{"formula": "Mn₅ZnO₈", "sg": "F-43m, cubic", "xc": "DFT (PBEsol)", "unit cell volume [Å³]": 545.0, "number of formula units Z": 4, "volume per atom [Å³]": 9.732}
{"formula": "Cd₄ZnSeTe₄", "sg": "R3m, rhombohedral", "xc": "DFT (r2SCAN)", "unit cell volume (hexagonal axes) [Å³]": 977.0, "number of formula units Z": 3, "volume per atom [Å³]": 32.57}
{"formula": "nickel orthotellurate", "sg": "R-3, rhombohedral", "xc": "r2SCAN+U", "unit cell volume (hexagonal axes) [Å³]": 326.4, "number of formula units Z": 3}
{"formula": "BaCuTeO₆", "sg": "P-31m, trigonal", "xc": "DFT (PBEsol)", "unit cell volume (Z = 2) [Å³]": 274.2}